Computed values

We ran PBE on K2Mn2O3 (space group P2_1/c) (remark: other calculations of this phase find no net moment) and found that its total spin moment is 10.00 μB/formula unit.
When Y4V5Ni3 (space group R-3m) is calculated with r²SCAN, the total spin moment is 1.46 μB/formula unit.
We ran r²SCAN on Zr4N3 (space group C2/m) and found that its total spin moment is 0.00 μB/formula unit.
We ran r²SCAN on SrZr2NbN5 (space group P21/c) and found that its total spin moment is 0.00 μB/formula unit.
When NbPd2Te3 (space group P2_1/m) is calculated with r²SCAN, the total spin moment is 0.00 μB/formula unit.
When LaTiGe (space group P4/nmm) is calculated with r²SCAN (remark: doubtful), the total spin moment is 0.43 μB/formula unit.
When LaAgZnAs2 (space group P2/m) is calculated with r²SCAN, the total spin moment is 0.00 μB/formula unit.
When Sc2SnTe4 (space group R-3m) is calculated with r²SCAN, the total spin moment is 0.00 μB/formula unit.
We ran r²SCAN on NaV4S8 (space group Cm) (remark: the magnetic order is undecided) and found that its total spin moment is 5.00 μB/formula unit.
We ran r²SCAN on Cs3Mg2F7 (space group I4/mmm) and found that its total spin moment is 0.00 μB/formula unit.
When Nb2FeCo (space group P2) is calculated with r²SCAN (remark: the magnetic order is undecided), the total spin moment is 4.66 μB/formula unit.
We ran r²SCAN on Ba3NiTe4 (space group P4/nmm) and found that its total spin moment is 0.00 μB/formula unit.
We ran PBEsol on Mn2IrRh2PtAl2 (space group I-4) (remark: another spin order may be lower) and found that its total spin moment is 8.89 μB/formula unit.
When WVO4 (space group Cmmm) is calculated with PBE, the total spin moment is 2.12 μB/formula unit.
We ran TPSS on MoCd6 (space group Fm-3m) and found that its total spin moment is 0.19 μB/formula unit.
When UNF2 (space group Cmcm) is calculated with r2SCAN+rVV10 (remark: the magnetic order is undecided), the total spin moment is 1.0 μB/formula unit.
We ran r²SCAN on alpha-TiPt (remark: the magnetic order is undecided) and found that its total spin moment is 0.00 μB/formula unit.
We ran r2SCAN+rVV10 on Sb(BO3)(TeO3) (space group P-1) and found that its total spin moment is 0.00 μB/formula unit.
We ran r2SCAN+rVV10 on Ba2GeAs2 (space group P21/c) and found that its total spin moment is 0.00 μB/formula unit.
We ran HSE06 on Sr4Fe6O13 (space group Iba2) and found that its total spin moment is 0.00 μB/formula unit.
When Lu3Zr4Pd8 (space group I4mm) is calculated with r²SCAN, the total spin moment is 0.00 μB/formula unit.
When Cs2SrCaBr6 (space group P2_1/c) is calculated with r²SCAN, the total spin moment is 0.00 μB/formula unit.
We ran PBE on NaGdZnS3 (space group Cmcm) and found that its total spin moment is 0.00 μB/formula unit.
We ran r2SCAN+U on NiMn2WO6 (space group R3) and found that its total spin moment is 0.00 μB/formula unit.
When Na2PtS2 (space group Immm) is calculated with r2SCAN+rVV10, the total spin moment is 0.00 μB/formula unit.
When tetrahedrite Cu12Sb4S13 is calculated with r²SCAN, the total spin moment is 1.97 μB/formula unit.
We ran HSE06 on CsCl-type CsI and found that its total spin moment is 0.00 μB/formula unit.
When Na2AgUS4 (space group P2/m) is calculated with r²SCAN, the total spin moment is 0.00 μB/formula unit.
When MnAc2GeO6 (space group Fm-3m) is calculated with r2SCAN+U, the total spin moment is 0.00 μB/formula unit.
When Mg14MnAl (space group P-6m2) is calculated with r²SCAN, the total spin moment is 3.95 μB/formula unit.
We ran r2SCAN0 on SiO2 (space group Ima2) and found that its total spin moment is 0.00 μB/formula unit.
We ran r²SCAN on Li2ZnCl4 (space group Pnma) and found that its total spin moment is 0.00 μB/formula unit.